DFT results

tetragonal lanthanum osmium silicide (LaOs2Si2) (I4/mmm, tetragonal) by DFT (PBEsol) -> temperature coefficient of the phonon-limited resistivity at room temperature 0.37 % per K
orthorhombic Yb-Zn compound YbZn2 (Imma, orthorhombic) by DFT (PBEsol) -> temperature coefficient of the phonon-limited resistivity at room temperature 0.35 % per K